Simulation summary

## Ba2Pt3 (space group R-3m, No. 166)
MACE-MPA-0 (machine-learned potential) results
frequency of the lowest Γ-point optical mode (negative values denote imaginary frequencies): 41.96 1/cm